Computed values

hexagonal GePd2 [P-62m] / GGA-PBEsol / volume of the unit cell (Z = 3) 132.3 Å³
HgS6Zn5 [P3m1] / GGA-PBEsol / volume of the unit cell (Z = 1) 242.0 Å³
As4Be2GeSi [Pc] / HSE / volume of the unit cell 308.5 Å³ / number of atoms in the cell 16
HfZrCu6B [P4mm] / SevenNet-0 (machine-learned potential) / volume of the unit cell (9 atoms) 121.1 Å³
AsAuBaSr [F-43m] / r2SCAN+rVV10 / volume of the unit cell (16 atoms) 467.6 Å³
AuLi2Si [F-43m] / optB86b-vdW / volume of the unit cell (Z = 4) 222.5 Å³ / volume per atom 13.91 Å³
AuO6SbZn2 [Cc] / r2SCAN+rVV10 / volume of the unit cell (40 atoms) 463.6 Å³
Bi3InS6 [R3m] / r2SCAN+rVV10 / volume of the unit cell (hexagonal axes, Z = 3) 756.0 Å³
CGaTiZr2 [Cmcm] / HSE / volume of the unit cell 331.2 Å³ / number of formula units Z 4
Co2FePd2 [C2/m] / GGA-PBEsol / volume of the unit cell (Z = 2) 124.4 Å³
B4TaTi2W [Pmm2] / r²SCAN / volume of the unit cell (8 atoms) 84.32 Å³ / volume per atom 10.54 Å³
NSeTi2 [P63/mmc] / GGA-PBE / volume of the unit cell (Z = 2) 105.8 Å³ / volume per atom 13.22 Å³
Cd4SeTe3 [P4/mmm] / PET-OMat-S (machine-learned potential) / volume of the unit cell 221.1 Å³ / number of formula units Z 1
C2TiV [R-3m] / GGA-PBEsol / volume of the unit cell (hexagonal axes) 111.1 Å³ / number of formula units Z 3 / volume per atom 9.260 Å³
IrO4Ta [I41md] / r²SCAN / volume of the unit cell 272.4 Å³ / number of atoms in the cell 24
GaMg2N4Sb [Pmc21] / r²SCAN / volume of the unit cell (Z = 2) 207.0 Å³ / volume per atom 12.94 Å³
PtNiSi [F-43m] / GGA-PBEsol / volume of the unit cell 170.6 Å³ / number of formula units Z 4 / volume per atom 14.21 Å³
cubic Laves phase CaRh2 / r²SCAN / volume of the unit cell 422.2 Å³ / number of atoms in the cell 24 / volume per atom 17.59 Å³
KCN (potassium cyanide) [Pmmn] / BEEF-vdW / volume of the unit cell 144.5 Å³ / number of formula units Z 2 / volume per atom 24.09 Å³
Mo4Nb3Ru2 [P-3m1] / MACE-MPA-0 (machine-learned potential) / volume of the unit cell 144.9 Å³ / number of atoms in the cell 9
HKNaP [P3m1] / HSE / volume of the unit cell (Z = 1) 92.98 Å³ / volume per atom 23.25 Å³
Ga2Al2GeO8 [C2/m] / r²SCAN / volume of the unit cell 266.5 Å³ / number of formula units Z 2 / volume per atom 10.25 Å³
Au10MoW [C2/m] / HSE / volume of the unit cell 421.8 Å³ / number of formula units Z 2
Ac2O3 [C2/m] / GGA-PBEsol / volume of the unit cell 1083 Å³ / number of formula units Z 12
CNb2Zr [P63/mmc] / PET-OMat-S (machine-learned potential) / volume of the unit cell 132.5 Å³ / number of atoms in the cell 8
CdS (cadmium sulphide) [R3m] / r2SCAN+D3(BJ) / volume of the unit cell (hexagonal axes) 450.1 Å³ / number of formula units Z 9 / volume per atom 25.01 Å³
Ba2HfS6Zr [P4mm] / DFT-LDA / volume of the unit cell 238.6 Å³ / number of atoms in the cell 10 / volume per atom 23.86 Å³
Mo3S16Se26W6 [P3] / HSE06+D3 / volume of the unit cell 1214 Å³ / number of formula units Z 1 / volume per atom 23.81 Å³
Bi2Se3 (bismuth(III) selenide) [R-3m] / HSE06+D3 / volume of the unit cell (hexagonal axes) 408.9 Å³ / number of atoms in the cell 15 / volume per atom 27.26 Å³
Ga3InN [Pm-3m] / GGA-PBE / volume of the unit cell (Z = 1) 88.90 Å³ / volume per atom 17.78 Å³
ScAuCu [P4/mmm] / r²SCAN / volume of the unit cell 99.70 Å³ / number of atoms in the cell 6
rock-salt tantalum monocarbide [Fm-3m] / GGA-PBEsol / volume of the unit cell (Z = 4) 87.65 Å³